DFT results

| compound | space group | functional | energy above hull (E_hull) [meV per atom] | cohesive energy (E_coh) [eV/atom] | density of states at the Fermi level [per eV per atom] | unrenormalized Sommerfeld coefficient γ0 [mJ/(mol K²)] | crystal density [g cm⁻³] |
|---|---|---|---|---|---|---|---|
| ZnMoTi2 | Fm-3m | r²SCAN | 37 | 4.29 | 1.01 | 9.48 | 6.89 |
| Al2GaZn | P63/mmc | r²SCAN | 62 | 2.81 | 0.32 | 3.04 | 4.96 |